First-principles data

Calculations on the (001) surface plane of Mg5Zn (P4/mmm, tetragonal) (Mg-terminated, with Mg, Mg and Zn beneath and, on the other side, Mg-terminated, with Mg and Zn beneath) with DFT-r2SCAN yield a mean surface energy γ of 0.76 J/m2 and a tensile surface stress averaged over both faces and all in-plane directions of 0.8 N/m. Calculations on Zn3MnSe4 (I-42m, tetragonal) with DFT-r2SCAN yield a maximum spin moment within an atomic sphere of 4.29 μ_B. Calculations on MnAl12 (Im-3, cubic) with DFT-r2SCAN yield a maximum spin moment within an atomic sphere of 2.09 μ_B. Calculations on elpasolite Cs2NaLuF6 with DFT-r2SCAN yield a band gap pressure coefficient of 122 meV/GPa, a calculated change in band gap per unit volumetric strain of -4.80 eV, a calculated V(∂E_g^dir/∂V) of -4.80 eV and a bulk modulus (K) of 39.2 GPa. Calculations on Bi3B7O12 (P-1, triclinic) with DFT-r2SCAN yield an electron effective mass at 7° from the b axis of 0.57 m0, a m_e* at 18° from [10−1] of 0.87 m0 and a m_e* at 10° from [101] of 1.2 m0. Calculations on Cs3Li2PuBr9 (P-3m1, trigonal) with r²SCAN+rVV10 yield a distance to the convex hull of 17 meV atom⁻¹, an energy of cohesion of 3.37 eV/atom, a density of 4.59 g cm⁻³ and an energy of formation including the spin-orbit interaction of -1.871 eV/atom. Calculations on CsAuSb2 (C2/m, monoclinic) with r²SCAN+rVV10 yield a minimum Au–Sb interatomic distance of 2.65 Å and a minimum Cs–Au interatomic distance of 3.58 Å. With DFT-r2SCAN, we obtain for BaCa2Zn2Si2 (R-3m) an unscreened free-carrier plasma energy ħω_p of 2.80 eV, a minimum unscreened plasma energy over polarizations of 1.33 eV, an energy of the lowest-lying plasmon of 11.92 eV, a solar absorptance α_s (opaque) of 55 %, a visible transmittance T_vis at a film thickness of 10 nm of 23 % and a spectral extent of optical hyperbolicity of 0.16 eV. Calculations on GaN(10-10) (P6_3mc)/As2Te3(100) (C2/m) with r²SCAN+rVV10 yield a work of separation W_sep of 0.38 J/m2, a shortest nearest-neighbor distance across the interface of 2.36 Å and an interface dipole Δ of 0.80 eV. With DFT-PBEsol, we obtain for Ca substituting for Na in elpasolite Cs2NaLaCl6 (Fm-3m) (1 in 4) an energy of substitution of 0.37 eV. Calculations on La2InTe (R-3m, rhombohedral) with DFT-PBEsol yield a softest optical mode frequency at q = 0 (negative if unstable) of 92.86 cm⁻¹. With DFT-r2SCAN, we obtain for MnGeO (Cm, monoclinic) a Mn 3d electron count per atom (filled states) of 5.3, an E_F-referenced center of mass of the occupied Mn 3d partial DOS of -3.11 eV, a Ge 4s electron count per atom (filled states) of 1.5, an E_F-referenced center of mass of the occupied Ge 4s partial DOS of -8.14 eV, a Ge 4p electron count per atom (filled states) of 2.5 and an E_F-referenced center of mass of the occupied Ge 4p partial DOS of -3.53 eV. With DFT-r2SCAN, we obtain for Sc4PtAg2In (R-3m, rhombohedral) an In 5s electron count per atom (filled states) of 1.3, an E_F-referenced center of mass of the occupied In 5s partial DOS of -6.05 eV, an In 5p electron count per atom (filled states) of 3.0 and an E_F-referenced center of mass of the occupied In 5p partial DOS of -2.31 eV. Calculations on Cu2NiO4 (I4_1/a, tetragonal) with r²SCAN+U (remark: without LO-TO splitting) yield a highest phonon wavenumber at q = 0 (without LO–TO splitting) of 687 cm⁻¹. With r²SCAN+rVV10, we obtain for Ba4CaLa3Te8 (R-3m, rhombohedral) a cell volume per atom of 37.5 Å^3/atom. With r²SCAN+rVV10 with HSE06 band edges, we obtain for the ZrO2(110) (Fm-3m)/HfZrO4(001) (P-1) [baddeleyite (001)] heterojunction a ΔE_v (ZrO2 relative to HfZrO4) of 0.0393 eV and a ΔE_c (ZrO2 relative to HfZrO4) of -0.334 eV.